chalcopyrite zinc silicon diarsenide, Zn-site Al, defect formation energy minimized over growth conditions by r2SCAN with HSE06 band edges (remark: further charges may be stable) -> charge-state +1 formation energy (E_F at the VB maximum) -0.34 eV, charge-state 0 formation energy (E_F at the VB maximum) 1.39 eV
tetragonal CsAcF4 (P4/mmm, #123), +1% [001] uniaxial strain by GGA-PBEsol -> strain-induced change in total energy 0.248 meV atom⁻¹, uniaxial stress (+ tensile, − compressive) 0.660 GPa
Hf3TiO8 (P-1), at 300 K by r²SCAN -> phonon thermal conductivity (κ_ph) 4.6 W/m·K, lattice thermal conductivity without isotope scattering 4.6 W/m·K, κ_ph with boundary scattering for 100 nm grains 3.6 W/m·K, lattice thermal diffusivity 1.6 mm²/s, volumetric heat capacity at constant volume 2.79 MJ/(m³ K), heat-capacity-weighted relative anharmonic linewidth (% of phonon frequency) 2.3
orthorhombic RaVS3 (Cmc2_1, #36) by r²SCAN -> V local moment 0.91 μ_B
Ca2Ir2InGe3 (Cm) by r²SCAN -> C11 105 GPa, C12 48.4 GPa, C13 36.9 GPa, C22 178 GPa, C23 93.2 GPa, C33 113 GPa
orthorhombic LaScO3(100) grown on bcc Mo(110) by r2SCAN+rVV10 (remark: an idealized interface; this method failed its lab check) -> inverse interface capacitance with both electronic and lattice screening -0.4 m²/F, extra SiO₂-equivalent thickness with electronic and lattice screening -0.1 Å
orthorhombic PuI2Cl (Immm, #71) by HSE06 -> theoretical min. direct gap 3.00 eV
Hg0.625Mg0.375Se0.8125Te0.1875/Hg0.125Cd0.5Mg0.375S0.3125Se0.1875Te0.5 on GaSb(001) by HSE06 + spin-orbit coupling -> conduction-band offset (second layer minus the first layer) 0.724 eV, valence-band offset (first layer minus the second layer) 0.029 eV, theoretical band gap of the first layer 0.799 eV, theoretical band gap of the second layer 1.552 eV
tetragonal PrRh2Ge2 (I4/mmm, #139) by r²SCAN -> lightness in the CIE L*a*b* color space 73, a* value 4, CIELAB yellow-blue coordinate b* 3, chroma C* 5
FeVPC metallic glass (atomic ratio Fe:V:P:C = 67.5:7.5:15:10) by r²SCAN (remark: a learned potential made the glass) -> density ρ 6.88 g/cm³
orthorhombic ZrTiSi2 (Pmn2_1, #31) by r²SCAN -> a 3.716 Å, lattice constant b 6.751 Å, lattice parameter c 5.172 Å, density ρ 4.998 g/cm³, average nearest-neighbor distance ⟨d_NN⟩ 2.534 Å, shortest Ti nearest-neighbor distance 2.581 Å
orthorhombic MgNi2P2 (Fmmm, #69) by optB86b-vdW -> theoretical E_gap 0.00 eV
Mg3ZnGa2 (Cmmm) by r²SCAN -> reflectivity (450 nm) 78 %, reflectivity (550 nm) 73 %, reflectivity (633 nm) 66 %, reflectivity (650 nm) 67 %
Cd3Te2Se (Cc) by HSE06 -> theoretical min. direct gap 1.47 eV, theoretical SOC-corrected band gap 1.23 eV, theoretical minimum direct band gap with spin-orbit coupling 1.23 eV
orthorhombic Rb2SrI3Br (Immm, #71) by r2SCAN+rVV10 -> ΔH_f -1.85 eV atom⁻¹
triclinic Sr12Ti8O27 (P-1, #2) by r2SCAN+U -> compression modulus 136 GPa